Calculated properties

dibarium trisilicate [P2$_{1}$], (100) surface plane, terminated by O over Ba, from the bulk band edges by r²SCAN => valence band maximum below the vacuum level 6.4 eV
trigonal F6Na2Th [P321], (10-10) facet, F termination above Na, from the bulk band edges by r²SCAN => valence band maximum below the vacuum level 8.3 eV